formula; symmetry; functional; result
Cu2Ge; Fm-3m; LDA; "volume of the unit cell 169.6 Å³; number of atoms in the cell 12; volume per atom 14.14 Å³"
cubic Rh₄Ga₄Cu₆YLaO₂₄; Fd3̄, no. 203; r²SCAN; cell volume V (Z = 8) 3190 Å³
rhombohedral AlGaIn₂S₆; R3, no. 146; PET-OMat-S+D3(BJ) (machine-learned potential); "unit cell volume (hexagonal axes) 590.0 Å³; number of formula units Z 3; volume per atom 19.67 Å³"
triclinic C₁₃H₁₆I₂N₄O; P1̄, no. 2; r²SCAN+rVV10; "conventional cell volume 792.0 Å³; number of atoms in the cell 72; volume per atom 11.00 Å³"
SrAuNi4; P-6m2; PET-OMat-S (machine-learned potential); volume of the unit cell (6 atoms) 95.86 Å³
BaRuNi3O8; R-3m; r²SCAN; unit cell volume (hexagonal axes, 39 atoms) 547.7 Å³
trigonal ScAlO₃; P3m1, no. 156; GGA-PBE; volume of the unit cell (Z = 1) 58.80 Å³
tetragonal Au₂KSbSe₄; I4̄2m, no. 121; rev-vdW-DF2; "conventional cell volume 431.2 Å³; number of atoms in the cell 16"
MgCdSTe; P3m1; GGA-PBE; "conventional cell volume 118.6 Å³; number of formula units Z 1; volume per atom 29.64 Å³"
orthorhombic Mo₃Sc₂Ge₄; Pnma, no. 62; r²SCAN; volume of the conventional unit cell (Z = 4) 592.9 Å³
GaAl2N3; P-3m1; PET-MAD-S 1.6+D3(BJ) (machine-learned potential); "volume of the unit cell (Z = 2) 121.6 Å³; volume per atom 10.13 Å³"
hexagonal CeCO₃F; P6̄2m, no. 189; r²SCAN; "volume of the conventional unit cell 219.1 Å³; number of formula units Z 3"
monoclinic GdSbO₄; P2/c, no. 13; CHGNet 0.3.0 (machine-learned potential); "unit cell volume 164.9 Å³; number of formula units Z 2"
hexagonal Rh₃CeB₂; P6/mmm, no. 191; r²SCAN; "cell volume 79.92 Å³; number of formula units Z 1"
orthorhombic CrZrSi; Pnma, no. 62; r²SCAN; cell volume V (Z = 4) 197.2 Å³
TiMo; Cmmm; r²SCAN; "conventional cell volume 63.41 Å³; number of formula units Z 2; volume per atom 15.85 Å³"